| Compound | Space group | Case | Method | Result |
|---|---|---|---|---|
| trigonal Ta-Fe-Al compound Ta3Fe8Al | P3m1, No. 156 | - | r2SCAN | ⟨q_Bader⟩(Ta) 0.87 e; ⟨q_Bader⟩(Fe) -0.46 e; ⟨q_Bader⟩(Al) 1.04 e |
| Rb3HClF | P21/m | - | r2SCAN + SOC | magnitude of the valence-band spin splitting 0.00 meV; valence-band linear Rashba/Dresselhaus spin-splitting coefficient 0.00 eV Å; conduction-electron spin splitting 0.00 meV; spin-splitting coefficient αCB 0.00 eV Å |
| ScPSe2S2 | P-1 | - | r2SCAN + SOC | undoped Seebeck coefficient along the best-conducting direction at 900 K -642 μV/K; thermoelectric power of the undoped crystal along its second-best conducting axis at 900 K -515 μV/K; zero-doping Seebeck coefficient at 900 K in the third most conductive principal direction 305 μV/K |
| monoclinic Rh3SnTe5 (rhodium tin telluride) | P2/m, No. 10 | - | r2SCAN | ρλ product along the least favorable axis 94.0 ×10⁻¹⁶ Ω m² |
| trigonal BiGaWO6 (bismuth gallium tungsten oxide) | P312, No. 149 | - | r2SCAN | C33 176.1 GPa; C44 70.20 GPa; VRH Poisson's ratio 0.311; speed of sound (longitudinal, polycrystalline) 5.436 km/s; aggregate shear-wave velocity VS 2.845 km/s; ΘD (elastic) 405.5 K |
| monoclinic C6H6Cl2KNO3S | P2_1/c, No. 14 | - | r2SCAN+rVV10 shifted to the HSE06 gap | long-wavelength index of refraction 1.74; clamped-ion dielectric permittivity ε(∞) 3.04; refractive index at 589 nm 1.78; Δn(λ → ∞) 0.160; birefringence at 589 nm 0.184; Abbe no. 29 |
| t-hafnium oxide (100) surface | - | outermost layer HfO2, subsurface HfO2 | r2SCAN | energy of occupied surface states above the valence band maximum 0.18 eV; surface LUMO depth below the bulk conduction band minimum 0.82 eV; isotropic part of the surface stress tensor (positive for tension) 3.0 N/m |
| C15H15FN2O3 | P-1 | - | r2SCAN+rVV10 | nitrogen 2p occupation number per atom 3.8; band center ε_2p − E_VBM of occupied N states -5.26 eV; fluorine 2p occupation number per atom 5.3; band center ε_2p − E_VBM of occupied F states -5.49 eV |